Simulation summary

According to PBEsol+DMFT, Ga2TiIn [P4/mmm] has an electronic specific heat coefficient of 6.324 mJ/(mol K²).
According to PBEsol+DMFT, Fe6BSi2 [P-62m] has an electronic specific heat coefficient of 219.33 mJ/(mol K²).
At the PBEsol+DMFT level, AlTi4GeN2 [P-6m2] shows an electronic specific heat coefficient of 9.896 mJ/(mol K²).
According to PBEsol+DMFT, VZrHfS6 [P312] has an electronic specific heat coefficient of 44.442 mJ/(mol K²).
According to PBEsol+DMFT, Al4Ag2PtRu [P4mm] has an electronic specific heat coefficient of 3.712 mJ/(mol K²).
According to PBEsol+DMFT, titanium phosphide (TiP) [R3m] has an electronic specific heat coefficient of 1.846 mJ/(mol K²).
At the PBEsol+DMFT level, TiHf3N4 [Cmmm] shows an electronic specific heat coefficient of 7.360 mJ/(mol K²).
According to PBEsol+DMFT, TiLaGe [P4/nmm] has an electronic specific heat coefficient of 12.921 mJ/(mol K²).
At the PBEsol+DMFT level, Cu5Co4 [I4/mmm] (on the lattice of Co4Pt5) shows an electronic specific heat coefficient of 181.44 mJ/(mol K²).
At the PBEsol+DMFT level, MoTiN2 [P-6] shows an electronic specific heat coefficient of 2.076 mJ/(mol K²).
According to PBEsol+DMFT, GaPtTi [P63/mmc] has an electronic specific heat coefficient of 5.577 mJ/(mol K²).
According to PBEsol+DMFT, PdFe4Hf [F-43m] has an electronic specific heat coefficient of 176.88 mJ/(mol K²).
At the PBEsol+DMFT level, MoV2Se6 [P-6m2] (+2% uniaxial strain along [11-20], other dimensions held) shows an electronic specific heat coefficient of 32.067 mJ/(mol K²).
According to PBEsol+DMFT, Ga3NbTi4 [I4/mmm] has an electronic specific heat coefficient of 9.704 mJ/(mol K²).
At the PBEsol+DMFT level, TaFeNiAl [I-4m2] shows an electronic specific heat coefficient of 12.588 mJ/(mol K²).
At the PBEsol+DMFT level, a (100) thin film of AlNiRhY2 (about 8 Å thick (on the ordered crystal's own axes), with In for the outermost Al) shows an electronic specific heat coefficient of 7.915 mJ/(mol K²).